crystal	theory	remark	result	expt.
CuAlO2(10-10) [P6_3/mmc]/Hg2GeSe4(001) [I-4] heterojunction	r²SCAN+rVV10 with HSE06 band edges	-	valence band offset of CuAlO2 with respect to Hg2GeSe4 -0.717 eV; conduction band offset of CuAlO2 with respect to Hg2GeSe4 1.67 eV	-
P-3m1 CaCd2P2(0001) on R-3c Al2O3(0001)	r²SCAN+rVV10 with HSE06 band edges	-	valence band offset of CaCd2P2 with respect to Al2O3 2.73 eV; conduction band offset of CaCd2P2 with respect to Al2O3 -3.85 eV	-
BiTaO4(010) [Pnna]/BeSe(110) [F-43m] heterojunction	r²SCAN+rVV10 with HSE06 band edges	-	valence band offset of BiTaO4 with respect to BeSe 0.0414 eV; conduction band offset of BiTaO4 with respect to BeSe 0.919 eV	-
P63/mmc InSe(0001) on C2/c SrSiO3(11-1)	r²SCAN+rVV10 with HSE06 band edges	-	valence band offset of InSe with respect to SrSiO3 2.58 eV; conduction band offset of InSe with respect to SrSiO3 -2.76 eV	-
BaAgP(10-10) [P6_3/mmc]/InGaAs2(100) [P-4m2] [zincblende (110)] heterojunction	r²SCAN+rVV10 with HSE06 band edges	-	valence band offset of BaAgP with respect to InGaAs2 0.67 eV; conduction band offset of BaAgP with respect to InGaAs2 0.85 eV	-
CaO(100) [Fm-3m]/BaSe(100) [Fm-3m] heterojunction	r²SCAN+rVV10 with HSE06 band edges	-	valence band offset of CaO with respect to BaSe -1.17 eV; conduction band offset of CaO with respect to BaSe 1.47 eV	-
Ge4As2Te7(0001) [R-3m]/Ca5P3O12F(11-20) [P6_3/m] heterojunction	r²SCAN+rVV10 with HSE06 band edges	-	valence band offset of Ge4As2Te7 with respect to Ca5P3O12F 3.04 eV; conduction band offset of Ge4As2Te7 with respect to Ca5P3O12F -4.34 eV	-
P31c Ge3N4(10-10) on P21/c ZrO2(111)	r²SCAN+rVV10 with HSE06 band edges	-	valence band offset of Ge3N4 with respect to ZrO2 1.85 eV; conduction band offset of Ge3N4 with respect to ZrO2 0.475 eV	-
SrH2(001) [Pnma]/ZrSiO4(100) [I4_1/amd] heterojunction	r²SCAN+rVV10 with HSE06 band edges	-	valence band offset of SrH2 with respect to ZrSiO4 2.58 eV; conduction band offset of SrH2 with respect to ZrSiO4 0.304 eV	-
V2O5(001) [P2_1/m]/LiCl(100) [Fm-3m] heterojunction	r²SCAN+rVV10 with HSE06 band edges	-	valence band offset of V2O5 with respect to LiCl -1.78 eV; conduction band offset of V2O5 with respect to LiCl -6.84 eV	-
I-4 Cu2ZnSnS4(001) on I-42m Cu2ZnGeSe4(001), fit 2	r²SCAN+rVV10 with HSE06 band edges	-	valence band offset of Cu2ZnSnS4 with respect to Cu2ZnGeSe4 -0.0371 eV; conduction band offset of Cu2ZnSnS4 with respect to Cu2ZnGeSe4 0.497 eV	-
BaZrO3(110) [Pm-3m]/MgB7(011) [Imma] heterojunction, lattice match 2	r²SCAN+rVV10 with HSE06 band edges	-	valence band offset of BaZrO3 with respect to MgB7 -2.95 eV; conduction band offset of BaZrO3 with respect to MgB7 -0.424 eV	-
Li2Te(110) [Fm-3m]/ScAuSn(110) [F-43m] heterojunction	r²SCAN+rVV10 with HSE06 band edges	-	valence band offset of Li2Te with respect to ScAuSn -2.30 eV; conduction band offset of Li2Te with respect to ScAuSn 0.467 eV	-
AlNbO4(001) [C2/m]/Ta3N5(023) [Cmcm] heterojunction	r²SCAN+rVV10 with HSE06 band edges	-	valence band offset of AlNbO4 with respect to Ta3N5 -1.76 eV; conduction band offset of AlNbO4 with respect to Ta3N5 1.12 eV	-
HgCdO2(100) [C2/m]/YVO4(100) [I4_1/amd] heterojunction	r²SCAN+rVV10 with HSE06 band edges	-	valence band offset of HgCdO2 with respect to YVO4 1.26 eV; conduction band offset of HgCdO2 with respect to YVO4 -1.34 eV	-
InSb(100) [F-43m]/LiI(100) [Fm-3m] heterojunction	r²SCAN+rVV10 with HSE06 band edges	-	valence band offset of InSb with respect to LiI 2.14 eV; conduction band offset of InSb with respect to LiI -2.73 eV	-
CuSbS2(001) [Pnma]/SrZn2As2(0001) [P-3m1] heterojunction	r²SCAN+rVV10 with HSE06 band edges	-	valence band offset of CuSbS2 with respect to SrZn2As2 -1.02 eV; conduction band offset of CuSbS2 with respect to SrZn2As2 -0.473 eV	-
AlP(110) [F-43m]/ZnGeP2(110) [I-42d] heterojunction, lattice match 4	HSE06	this method missed its lab check	valence band offset of AlP with respect to ZnGeP2 -0.59 eV; conduction band offset of AlP with respect to ZnGeP2 -0.19 eV	-
F-43m ZnSe(110) on F-43m CuBr(110)	HSE06	not checked against measurements	valence band offset of ZnSe with respect to CuBr -0.50 eV; conduction band offset of ZnSe with respect to CuBr -0.33 eV	-
R3m MoS2(0001) on I4/mmm BaO2(001)	r²SCAN+rVV10 with HSE06 band edges	-	valence band offset of MoS2 with respect to BaO2 0.145 eV; conduction band offset of MoS2 with respect to BaO2 -2.30 eV	-
InBr(110) [Cmcm]/GaAs(110) [F-43m] heterojunction	r²SCAN+rVV10 with HSE06 band edges	-	valence band offset of InBr with respect to GaAs -0.449 eV; conduction band offset of InBr with respect to GaAs -0.449 eV	-
AlP(110) [F-43m]/Si(110) [Fd-3m] heterojunction, lattice match 2	r²SCAN+rVV10	this method missed its lab check	valence band offset of AlP with respect to Si -1.03 eV; conduction band offset of AlP with respect to Si 0.10 eV	the interface of AlP with Si: valence band offset = 1.35 eV (Si's edge is the higher)
SrF2(111) [Fm-3m]/Sr2Ge(100) [Pnma] heterojunction	r²SCAN+rVV10 with HSE06 band edges	-	valence band offset of SrF2 with respect to Sr2Ge -7.71 eV; conduction band offset of SrF2 with respect to Sr2Ge 0.574 eV	-
Zn2SnO4(011) [Imma] [spinel (111)]/InVO4(011) [Cmcm] heterojunction	r²SCAN+rVV10 with HSE06 band edges	-	valence band offset of Zn2SnO4 with respect to InVO4 1.41 eV; conduction band offset of Zn2SnO4 with respect to InVO4 -0.42 eV	-